Calculated properties

- LaSiH [Cmcm]: DFT-r2SCAN density 5.13 g/cm³, energy above competing phases -79 meV/atom, cohesive energy 4.46 eV/atom, states at Fermi level 0.16 per eV per atom
- lead platinum oxide (Pb2PtO6) [Pnnm], without spin polarization: DFT-r2SCAN volume 14 Å³/atom
- Li2ZnB2O5 [P1]: DFT-r2SCAN density 3.10 g/cm³, energy above competing phases 18 meV/atom, cohesive energy 5.48 eV/atom
- BeZnS2 [P-4m2]: PET-OMat-S (machine-learned potential) (remark: without LO-TO splitting) highest zone-center phonon frequency 551 cm-1
- beryllium germanide (Be2Ge) [Fm-3m]: PBE+D3 density of states within about 0.2 eV of the Fermi level 0.079 states/eV per atom
- ytterbium tin antimonide (YbSnSb) [Cmcm]: BEEF-vdW formation energy -0.5 eV/atom
- lead zirconium tungsten sulfide (PbZrW2S6) [P63/m]: DFT-r2SCAN mean surface energy of the equilibrium shape 0.55 J/m², share of the equilibrium shape on its main form of face 55 %, flatness of the equilibrium shape 2.79, elongation of the equilibrium shape 1, sphericity of the equilibrium shape 0.77, formation energy of a 5 nm particle -0.911 eV per atom
- strontium magnesium rhenium oxide (Sr4MgRe2O12) [R-3m]: DFT-r2SCAN theoretical band gap 2.2 eV